Calculated properties

crystal  symmetry  case  method  remark  result
Ti4AlN3 MAX phase  -  positive charge carriers (holes)  r2SCAN + spin-orbit coupling  The undoped crystal's own electrons and holes change the coefficient by 10 μV/K or more up to 10²¹ per cm³ at 300 K, up to 10²¹ at 600 K and up to 10²¹ at 900 K, and the second set's often at heavier doping and lower temperature too. Those values, of which some even have their sign reversed, hang on the overlap, and on giving electrons and holes the same relaxation time. r2SCAN can close a real gap. HSE06 gives these bands no gap  Seebeck coefficient at 300 K (doping 1e+21 per cm³) 11 μV/K
SrTiO3  Imma  holes  r2SCAN + spin-orbit coupling  -  Seebeck coefficient at 300 K (doping 1e+18 per cm³) 731 μV/K; Seebeck coefficient at 300 K (doping 1e+19 per cm³) 534 μV/K; Seebeck coefficient at 300 K (doping 1e+20 per cm³) 339 μV/K; Seebeck coefficient at 300 K (doping 1e+21 per cm³) 161 μV/K
YCu3S3  P-31m  electrons  HSE06 + spin-orbit coupling  -  Seebeck coefficient at 300 K (doping 1e+18 per cm³) -603 μV/K; Seebeck coefficient at 300 K (doping 1e+19 per cm³) -406 μV/K; Seebeck coefficient at 300 K (doping 1e+20 per cm³) -217 μV/K; Seebeck coefficient at 300 K (doping 1e+21 per cm³) -78 μV/K
InSb3S6  P21/m  electrons  HSE06 + spin-orbit coupling  -  Seebeck coefficient at 300 K (doping 1e+18 per cm³) -541 μV/K; Seebeck coefficient at 300 K (doping 1e+19 per cm³) -343 μV/K; Seebeck coefficient at 300 K (doping 1e+20 per cm³) -143 μV/K; Seebeck coefficient at 300 K (doping 1e+21 per cm³) -41 μV/K
NaTaN2  R-3m  holes  HSE06 + spin-orbit coupling  -  Seebeck coefficient at 300 K (doping 1e+18 per cm³) 479 μV/K; Seebeck coefficient at 300 K (doping 1e+19 per cm³) 284 μV/K; Seebeck coefficient at 300 K (doping 1e+20 per cm³) 112 μV/K; Seebeck coefficient at 300 K (doping 1e+21 per cm³) 59 μV/K
ZnCuAgSiTe4  I-4, No. 82  positive charge carriers (holes)  HSE06 + spin-orbit coupling  -  Seebeck coefficient at 300 K (doping 1e+18 per cm³) 358 μV/K; Seebeck coefficient at 300 K (doping 1e+19 per cm³) 193 μV/K; Seebeck coefficient at 300 K (doping 1e+20 per cm³) 97 μV/K; Seebeck coefficient at 300 K (doping 1e+21 per cm³) 32 μV/K
HP-clinoenstatite MgSiO3  -  CB electrons  HSE06 + spin-orbit coupling  -  Seebeck coefficient at 300 K (doping 1e+18 per cm³) -381 μV/K; Seebeck coefficient at 300 K (doping 1e+19 per cm³) -193 μV/K; Seebeck coefficient at 300 K (doping 1e+20 per cm³) -58 μV/K
MgBaTe2O7  Ama2, No. 40  positive charge carriers (holes)  r2SCAN + spin-orbit coupling  -  Seebeck coefficient at 300 K (doping 1e+18 per cm³) 655 μV/K; Seebeck coefficient at 300 K (doping 1e+19 per cm³) 457 μV/K; Seebeck coefficient at 300 K (doping 1e+20 per cm³) 260 μV/K; Seebeck coefficient at 300 K (doping 1e+21 per cm³) 70 μV/K
NbSmBa2O6  Fm-3m, No. 225  CB electrons  r2SCAN + spin-orbit coupling  -  Seebeck coefficient at 300 K (doping 1e+18 per cm³) -668 μV/K; Seebeck coefficient at 300 K (doping 1e+19 per cm³) -470 μV/K; Seebeck coefficient at 300 K (doping 1e+20 per cm³) -273 μV/K; Seebeck coefficient at 300 K (doping 1e+21 per cm³) -88 μV/K
Y3Rh9Sn3Si2  P-62m  electrons  HSE06 + spin-orbit coupling  -  Seebeck coefficient at 300 K (doping 1e+18 per cm³) -5 μV/K; Seebeck coefficient at 300 K (doping 1e+19 per cm³) -5 μV/K; Seebeck coefficient at 300 K (doping 1e+20 per cm³) -6 μV/K; Seebeck coefficient at 300 K (doping 1e+21 per cm³) -10 μV/K
matlockite-type SrClF  P4/nmm  electrons  r2SCAN + spin-orbit coupling  -  Seebeck coefficient at 300 K (doping 1e+18 per cm³) -423 μV/K; Seebeck coefficient at 300 K (doping 1e+19 per cm³) -230 μV/K; Seebeck coefficient at 300 K (doping 1e+20 per cm³) -78 μV/K
RhSbO4  I4_1md, No. 109  CB electrons  r2SCAN + spin-orbit coupling  The undoped crystal's own electrons and holes change the coefficient by 10 μV/K or more up to 10¹⁹ per cm³ at 900 K, and the second set's often at heavier doping and lower temperature too. Those values hang on the gap, and on giving electrons and holes the same relaxation time. r2SCAN usually makes a gap too narrow. HSE06 gives these bands a gap of 1.98 eV  Seebeck coefficient at 300 K (doping 1e+18 per cm³) -399 μV/K; Seebeck coefficient at 300 K (doping 1e+19 per cm³) -209 μV/K; Seebeck coefficient at 300 K (doping 1e+20 per cm³) -66 μV/K; Seebeck coefficient at 300 K (doping 1e+21 per cm³) -45 μV/K
SnCdCu2Te3Se  Cm, No. 8  positive charge carriers (holes)  r2SCAN + spin-orbit coupling  The undoped crystal's own electrons and holes change the coefficient by 10 μV/K or more up to 10¹⁹ per cm³ at 300 K, up to 10²⁰ at 600 K and up to 10²⁰ at 900 K, and the second set's often at heavier doping and lower temperature too. Those values, of which some even have their sign reversed, hang on the gap, and on giving electrons and holes the same relaxation time. r2SCAN usually makes a gap too narrow. HSE06 gives these bands a gap of 0.51 eV  Seebeck coefficient at 300 K (doping 1e+18 per cm³) -29 μV/K; Seebeck coefficient at 300 K (doping 1e+19 per cm³) 151 μV/K; Seebeck coefficient at 300 K (doping 1e+20 per cm³) 105 μV/K; Seebeck coefficient at 300 K (doping 1e+21 per cm³) 40 μV/K
C6H4BrCu2N5  Cc, No. 9  CB electrons  r2SCAN + spin-orbit coupling  The undoped crystal's own electrons and holes change the coefficient by 10 μV/K or more up to 10¹⁸ per cm³ at 900 K, and the second set's often at heavier doping and lower temperature too. Those values hang on the gap, and on giving electrons and holes the same relaxation time. r2SCAN usually makes a gap too narrow; The electrons are so heavy that they may hop rather than move in bands, which the calculation assumes  Seebeck coefficient at 300 K (doping 1e+18 per cm³) -715 μV/K; Seebeck coefficient at 300 K (doping 1e+19 per cm³) -516 μV/K; Seebeck coefficient at 300 K (doping 1e+20 per cm³) -318 μV/K; Seebeck coefficient at 300 K (doping 1e+21 per cm³) -130 μV/K
LiP  P2_1/c, No. 14  positive charge carriers (holes)  r2SCAN + spin-orbit coupling  The undoped crystal's own electrons and holes change the coefficient by 10 μV/K or more up to 10¹⁸ per cm³ at 900 K, and the second set's often at heavier doping and lower temperature too. Those values hang on the gap, and on giving electrons and holes the same relaxation time. r2SCAN usually makes a gap too narrow. HSE06 gives these bands a gap of 1.49 eV  Seebeck coefficient at 300 K (doping 1e+18 per cm³) 547 μV/K; Seebeck coefficient at 300 K (doping 1e+19 per cm³) 350 μV/K; Seebeck coefficient at 300 K (doping 1e+20 per cm³) 168 μV/K; Seebeck coefficient at 300 K (doping 1e+21 per cm³) 54 μV/K
LaSiO3F  P-62c  electrons  r2SCAN + spin-orbit coupling  The electrons are so heavy that they may hop rather than move in bands, which the calculation assumes  Seebeck coefficient at 300 K (doping 1e+18 per cm³) -848 μV/K; Seebeck coefficient at 300 K (doping 1e+19 per cm³) -650 μV/K; Seebeck coefficient at 300 K (doping 1e+20 per cm³) -452 μV/K; Seebeck coefficient at 300 K (doping 1e+21 per cm³) -253 μV/K
La5AgS8  I-4  electrons  HSE06 + spin-orbit coupling  -  Seebeck coefficient at 300 K (doping 1e+18 per cm³) -458 μV/K; Seebeck coefficient at 300 K (doping 1e+19 per cm³) -264 μV/K; Seebeck coefficient at 300 K (doping 1e+20 per cm³) -100 μV/K; Seebeck coefficient at 300 K (doping 1e+21 per cm³) -38 μV/K
ordered Cd0.5Zn0.5S  Pna2_1, No. 33  positive charge carriers (holes)  r2SCAN + spin-orbit coupling  -  Seebeck coefficient at 300 K (doping 1e+18 per cm³) 568 μV/K; Seebeck coefficient at 300 K (doping 1e+19 per cm³) 372 μV/K; Seebeck coefficient at 300 K (doping 1e+20 per cm³) 192 μV/K; Seebeck coefficient at 300 K (doping 1e+21 per cm³) 69 μV/K
UO3  Pm-3m, No. 221  positive charge carriers (holes)  r2SCAN + spin-orbit coupling  The undoped crystal's own electrons and holes change the coefficient by 10 μV/K or more up to 10¹⁸ per cm³ at 900 K, and the second set's often at heavier doping and lower temperature too. Those values hang on the gap, and on giving electrons and holes the same relaxation time. r2SCAN usually makes a gap too narrow. HSE06 gives these bands a gap of 2.39 eV  Seebeck coefficient at 300 K (doping 1e+18 per cm³) 519 μV/K; Seebeck coefficient at 300 K (doping 1e+19 per cm³) 323 μV/K; Seebeck coefficient at 300 K (doping 1e+20 per cm³) 144 μV/K; Seebeck coefficient at 300 K (doping 1e+21 per cm³) 38 μV/K
BiIn  P4/nmm, No. 129  positive charge carriers (holes)  r2SCAN + spin-orbit coupling  The undoped crystal's own electrons and holes change the coefficient by 10 μV/K or more up to 10²⁰ per cm³ at 300 K, up to 10²¹ at 600 K and up to 10²¹ at 900 K, and the second set's often at heavier doping and lower temperature too. Those values hang on the overlap, and on giving electrons and holes the same relaxation time. r2SCAN can close a real gap. HSE06 gives these bands no gap  Seebeck coefficient at 300 K (doping 1e+18 per cm³) 34 μV/K; Seebeck coefficient at 300 K (doping 1e+19 per cm³) 34 μV/K; Seebeck coefficient at 300 K (doping 1e+20 per cm³) 34 μV/K; Seebeck coefficient at 300 K (doping 1e+21 per cm³) 23 μV/K
UCs2O2Cl4  C2/m, No. 12  CB electrons  r2SCAN + spin-orbit coupling  The electrons are so heavy that they may hop rather than move in bands, which the calculation assumes  Seebeck coefficient at 300 K (doping 1e+18 per cm³) -768 μV/K; Seebeck coefficient at 300 K (doping 1e+19 per cm³) -570 μV/K; Seebeck coefficient at 300 K (doping 1e+20 per cm³) -370 μV/K; Seebeck coefficient at 300 K (doping 1e+21 per cm³) -163 μV/K
tetragonal Ti3Bi4O12  -  positive charge carriers (holes)  HSE06 + spin-orbit coupling  -  Seebeck coefficient at 300 K (doping 1e+18 per cm³) 527 μV/K; Seebeck coefficient at 300 K (doping 1e+19 per cm³) 329 μV/K; Seebeck coefficient at 300 K (doping 1e+20 per cm³) 133 μV/K; Seebeck coefficient at 300 K (doping 1e+21 per cm³) 19 μV/K
MoO3  Pc, No. 7  CB electrons  HSE06 + spin-orbit coupling  -  Seebeck coefficient at 300 K (doping 1e+18 per cm³) -563 μV/K; Seebeck coefficient at 300 K (doping 1e+19 per cm³) -364 μV/K; Seebeck coefficient at 300 K (doping 1e+20 per cm³) -168 μV/K; Seebeck coefficient at 300 K (doping 1e+21 per cm³) -26 μV/K
cubic perovskite SrGeO3  -  positive charge carriers (holes)  r2SCAN + spin-orbit coupling  The undoped crystal's own electrons and holes change the coefficient by 10 μV/K or more up to 10¹⁹ per cm³ at 900 K, and the second set's often at heavier doping and lower temperature too. Those values hang on the gap, and on giving electrons and holes the same relaxation time. r2SCAN usually makes a gap too narrow. HSE06 gives these bands a gap of 2.01 eV  Seebeck coefficient at 300 K (doping 1e+18 per cm³) 702 μV/K; Seebeck coefficient at 300 K (doping 1e+19 per cm³) 504 μV/K; Seebeck coefficient at 300 K (doping 1e+20 per cm³) 310 μV/K; Seebeck coefficient at 300 K (doping 1e+21 per cm³) 137 μV/K
Rb2GeS3  C2/m, No. 12  positive charge carriers (holes)  r2SCAN + spin-orbit coupling  -  Seebeck coefficient at 300 K (doping 1e+18 per cm³) 644 μV/K; Seebeck coefficient at 300 K (doping 1e+19 per cm³) 447 μV/K; Seebeck coefficient at 300 K (doping 1e+20 per cm³) 259 μV/K; Seebeck coefficient at 300 K (doping 1e+21 per cm³) 109 μV/K
Li2SnS3  C2/c  holes  HSE06 + spin-orbit coupling  -  Seebeck coefficient at 300 K (doping 1e+18 per cm³) 663 μV/K; Seebeck coefficient at 300 K (doping 1e+19 per cm³) 465 μV/K; Seebeck coefficient at 300 K (doping 1e+20 per cm³) 271 μV/K; Seebeck coefficient at 300 K (doping 1e+21 per cm³) 103 μV/K
CuLaBaTe2Se  Cmcm, No. 63  positive charge carriers (holes)  r2SCAN + spin-orbit coupling  The undoped crystal's own electrons and holes change the coefficient by 10 μV/K or more up to 10¹⁸ per cm³ at 900 K, and the second set's often at heavier doping and lower temperature too. Those values hang on the gap, and on giving electrons and holes the same relaxation time. r2SCAN usually makes a gap too narrow. HSE06 gives these bands a gap of 1.22 eV  Seebeck coefficient at 300 K (doping 1e+18 per cm³) 461 μV/K; Seebeck coefficient at 300 K (doping 1e+19 per cm³) 272 μV/K; Seebeck coefficient at 300 K (doping 1e+20 per cm³) 127 μV/K; Seebeck coefficient at 300 K (doping 1e+21 per cm³) 37 μV/K
In2CdGeAs4  I-42m, No. 121  positive charge carriers (holes)  HSE06 + spin-orbit coupling  -  Seebeck coefficient at 300 K (doping 1e+18 per cm³) 388 μV/K; Seebeck coefficient at 300 K (doping 1e+19 per cm³) 217 μV/K; Seebeck coefficient at 300 K (doping 1e+20 per cm³) 96 μV/K; Seebeck coefficient at 300 K (doping 1e+21 per cm³) 38 μV/K
UB2O6  C2/c, No. 15  positive charge carriers (holes)  HSE06 + spin-orbit coupling  -  Seebeck coefficient at 300 K (doping 1e+18 per cm³) 687 μV/K; Seebeck coefficient at 300 K (doping 1e+19 per cm³) 489 μV/K; Seebeck coefficient at 300 K (doping 1e+20 per cm³) 294 μV/K; Seebeck coefficient at 300 K (doping 1e+21 per cm³) 120 μV/K
BaZnTe2O7  Ama2  holes  r2SCAN + spin-orbit coupling  -  Seebeck coefficient at 300 K (doping 1e+18 per cm³) 642 μV/K; Seebeck coefficient at 300 K (doping 1e+19 per cm³) 444 μV/K; Seebeck coefficient at 300 K (doping 1e+20 per cm³) 250 μV/K; Seebeck coefficient at 300 K (doping 1e+21 per cm³) 88 μV/K
Al2SeS2  I41md  electrons  HSE06 + spin-orbit coupling  -  Seebeck coefficient at 300 K (doping 1e+18 per cm³) -368 μV/K; Seebeck coefficient at 300 K (doping 1e+19 per cm³) -181 μV/K; Seebeck coefficient at 300 K (doping 1e+20 per cm³) -54 μV/K
elpasolite Rb2NaAlF6  Fm-3m  electrons  HSE06 + spin-orbit coupling  -  Seebeck coefficient at 300 K (doping 1e+18 per cm³) -402 μV/K; Seebeck coefficient at 300 K (doping 1e+19 per cm³) -211 μV/K; Seebeck coefficient at 300 K (doping 1e+20 per cm³) -67 μV/K